Computed values

Task: estimate the HSE06 result for YTi₂Ni₉ in R-3m.
Answer: volume of the unit cell (hexagonal axes) 454.3 Å³ and number of atoms in the cell 36

Task: estimate the r2SCAN result for TiSi₂O₆ in C2/c.
Answer: volume of the conventional unit cell 419.0 Å³, number of atoms in the cell 36 and volume per atom 11.64 Å³

Q: What does r2SCAN give for PbZnS₂ in I4/mcm?
A: The cell volume is 336.7 Å³, the number of formula units Z is 4 and the volume per atom is 21.04 Å³.

Task: estimate the r2SCAN result for silver tetracyanoborate in P-43m.
Answer: unit cell volume 189.5 Å³ and number of atoms in the cell 10

Q: What does BLYP give for K2Au2SnS4 in P-1?
A: The unit cell volume (18 atoms) is 670.5 Å³ and the volume per atom is 37.25 Å³.

Q: What does PET-OMat-S (machine-learned potential) give for Cd₃Zn₃S₅Se in P3m1?
A: The conventional cell volume (Z = 1) is 284.2 Å³.

Task: estimate the r2SCAN-L result for Ti₂SnN in P6₃/mmc.
Answer: unit cell volume (Z = 2) 116.4 Å³ and volume per atom 14.55 Å³

Task: estimate the PET-OMat-S+D3(BJ) (machine-learned potential) result for In₂SeS in P6₃mc.
Answer: unit cell volume (8 atoms) 223.2 Å³

Q: What does r2SCAN+SOC give for CaMgAu₂ in P4/mmm?
A: The unit cell volume is 81.32 Å³, the number of formula units Z is 1 and the volume per atom is 20.33 Å³.

Task: estimate the r2SCAN result for C11b TaNi₂.
Answer: unit-cell volume 77.61 Å³ and number of atoms in the cell 6

Task: estimate the PBEsol result for Ga₅N₃Se₃ in Pmm2.
Answer: unit cell volume (11 atoms) 176.3 Å³

Task: estimate the MACE-MPA-0 (machine-learned potential) result for TaMoCo6 in Amm2.
Answer: cell volume V 190.0 Å³, number of atoms in the cell 16 and volume per atom 11.88 Å³

Task: estimate the GFN1-xTB (tight binding) result for Ga₇P₃As₃Sb in R3m.
Answer: cell volume (hexagonal axes) 1008 Å³ and number of atoms in the cell 42

Q: What does r2SCAN give for Nb3Fe8Zn in P3m1?
A: The unit cell volume is 160.7 Å³, the number of formula units Z is 1 and the volume per atom is 13.39 Å³.

Q: What does LDA give for HfCo₂Cu in P4/mmm?
A: The cell volume V (4 atoms) is 48.52 Å³ and the volume per atom is 12.13 Å³.

Task: estimate the r2SCAN result for SrCaBiBr in R3m.
Answer: volume of the conventional unit cell (hexagonal axes, Z = 3) 427.4 Å³ and volume per atom 35.62 Å³